compound & space group & system & theory & remark & result \\
\hline
Te & R$\bar{3}$, No. 148 & O$_\text{Te}$ & r2SCAN+rVV10 with HSE06 band edges & further charges may be stable & (2−/0) defect level above the top of the valence band 0.56 eV; (2−/0) defect level below the bottom of the conduction band 0.33 eV \\
Ba2Mg(BO3)2 & R-3m & N on O's site & r2SCAN with HSE06 band edges & - & (0/+) defect level above the top of the valence band 0.82 eV; donor ionization energy (0/+) 5.79 eV; acceptor ionization energy (−/0) 2.77 eV; (−/0) defect level below the bottom of the conduction band 3.84 eV \\
ZnGaInO$_{4}$ & P2/m, No. 10 & N$_\text{O}$, ordered alloy phase & HSE06 & N_O(+5) may not be converged; N_O(+4) may not be converged & (4+/5+) defect level above the top of the valence band 0.19 eV; (4+/5+) defect level below the bottom of the conduction band 2.79 eV \\
InGaS3 & Cmc21 & S vacancy, site 4a at 0 0.06 0.71 & r2SCAN+rVV10 with HSE06 band edges & further charges may be stable & (0/2+) defect level above the top of the valence band 1.57 eV; (0/2+) defect level below the bottom of the conduction band 1.20 eV; acceptor ionization energy (−/0) 2.47 eV; (−/0) defect level below the bottom of the conduction band 0.30 eV; (2−/−) defect level above the top of the valence band 2.54 eV; (2−/−) defect level below the bottom of the conduction band 0.23 eV \\
chalcopyrite ZnGeP$_{2}$ & - & Sb$_\text{Ge}$ & DD-RSH-CAM & - & (0/+) defect level above the top of the valence band 1.65 eV; donor ionization energy (0/+) 0.26 eV; acceptor ionization energy (−/0) 1.80 eV; (−/0) defect level below the bottom of the conduction band 0.11 eV \\
scheelite-type TaYO$_{4}$ & - & F$_\text{O}$ & HSE06 & - & (0/+) defect level above the top of the valence band 4.86 eV; donor ionization energy (0/+) 1.20 eV \\
LiNbO3-type ZnGeO3 & R3c & O vacancy & HSE06 & further charges may be stable & (0/2+) defect level above the top of the valence band 2.75 eV; (0/2+) defect level below the bottom of the conduction band 0.93 eV \\
Ga$_{3}$ZnON$_{3}$ & P1, No. 1 & V$_\text{Zn}$, 1a site at (0.16, 0.82, 0.25) & DD-RSH-CAM & - & (2−/−) defect level above the top of the valence band 2.46 eV; (2−/−) defect level below the bottom of the conduction band 0.75 eV \\
Cd$_{3}$Te$_{2}$Se & Cc, No. 9 & F$_\text{Se}$ & r2SCAN+rVV10 with HSE06 band edges & - & (−/+) defect level above the top of the valence band 1.27 eV; (−/+) defect level below the bottom of the conduction band 0.20 eV \\
palmierite-type Ba$_{3}$P$_{2}$O$_{8}$ & - & S$_\text{O}$, Wyckoff position 6c at (0, 0, 0.33) & DD-RSH-CAM & - & (0/2+) defect level above the top of the valence band 2.87 eV; (0/2+) defect level below the bottom of the conduction band 6.19 eV; (2−/0) defect level above the top of the valence band 7.70 eV; (2−/0) defect level below the bottom of the conduction band 1.35 eV \\
beta-Si$_{3}$N$_{4}$ & P6$_{3}$/m, No. 176 & V$_\text{Si}$-O$_\text{i}$ complex & PBE0 & v_Si–O_i(-4) may not be converged; v_Si–O_i can rearrange into a lower defect & (4−/3−) defect level above the top of the valence band 3.81 eV \\
DyPS4 & I41/acd & Mg on Dy's site, site 8a at 0 0.25 0.38 & r2SCAN with HSE06 band edges & 4f levels left out & acceptor ionization energy (−/0) 0.77 eV; (−/0) defect level below the bottom of the conduction band 2.44 eV \\
α-Al2O3 & R-3c & F on O's site next to N on O's site & r2SCAN & F_O–N_O(+4) may not be converged; the host may rearrange around F_O–N_O(+4) & (3+/4+) defect level above the top of the valence band -0.47 eV \\
SnGa$_{4}$Sb$_{2}$Se & I$\bar{4}$2m, No. 121 & C$_\text{Sb}$ & r2SCAN+rVV10 with HSE06 band edges & - & acceptor ionization energy (−/0) 0.02 eV; (−/0) defect level below the bottom of the conduction band 0.65 eV \\
LiNbO3-type TiZnO$_{3}$ & - & Ti$_\text{Zn}$ & HSE06 & - & (+/2+) defect level above the top of the valence band 3.51 eV; (+/2+) defect level below the bottom of the conduction band 1.06 eV \\
low quartz (SiO$_{2}$) & - & N$_\text{O}$-H$_\text{i}$ complex & PBE0 & - & (0/+) defect level above the top of the valence band 1.59 eV \\
MgCdTe2 & P-4m2 & interstitial H & DD-RSH-CAM & - & (−/+) defect level above the top of the valence band 1.56 eV; (−/+) defect level below the bottom of the conduction band 1.35 eV \\
InZnAsTe & R3m, No. 160 & Sn$_\text{In}$ & HSE06 & - & (0/+) defect level above the top of the valence band 1.01 eV; donor ionization energy (0/+) 0.00 eV \\
antifluorite Na2S & Fm-3m & Ni on Na's site & r2SCAN with HSE06 band edges & - & (+/2+) defect level above the top of the valence band 0.17 eV; (+/2+) defect level below the bottom of the conduction band 3.36 eV; (0/+) defect level above the top of the valence band 1.84 eV; donor ionization energy (0/+) 1.69 eV; acceptor ionization energy (−/0) 3.40 eV; (−/0) defect level below the bottom of the conduction band 0.13 eV \\
a-GeO (atomic ratio Ge:O = 33.3:66.7) & - & Si$_\text{Ge}$, site-averaged & r2SCAN & the same calculation in HSE06 failed its lab check; a learned potential made the glass & (0/+) defect level above the top of the valence band -0.09 eV; (2−/0) defect level above the top of the valence band 4.19 eV \\
CoMgBO$_{4}$ & Pnma, No. 62 & Co$_\text{Mg}$ & r2SCAN with HSE06 band edges & - & (0/+) defect level above the top of the valence band 2.15 eV; donor ionization energy (0/+) 2.25 eV \\
AlInTe$_{3}$ & Cc, No. 9 & H$_\text{i}$ & DD-RSH-CAM & - & (−/+) defect level above the top of the valence band 0.97 eV; (−/+) defect level below the bottom of the conduction band 0.86 eV \\
ordered BeTe$_{0.75}$Se$_{0.25}$ & P$\bar{4}$m2, No. 115 & Li$_\text{Be}$, Wyckoff site 2g, x = 0, y = 0.5, z = 0.61 & r2SCAN with HSE06 band edges & - & acceptor ionization energy (−/0) 0.10 eV; (−/0) defect level below the bottom of the conduction band 2.53 eV \\
spinel Sn$_{3}$N$_{4}$ & - & Al$_\text{Sn}$, on the 16d position, fractional coordinates 0.5, 0.5, 0.5 & HSE06 & further charges may be stable & acceptor ionization energy (−/0) 0.25 eV; (−/0) defect level below the bottom of the conduction band 1.38 eV \\